SevenNet-l3i5 (machine-learned potential) predicts that Fe6AlGaGe4 (Immm) has a unit-cell volume of 350.7 Å³ and a number of formula units Z of 2.
PBE+D3(BJ) predicts that TiMoSe2S2 (P-6m2) has a unit-cell volume (Z = 1) of 114.2 Å³ and a volume per atom of 19.03 Å³.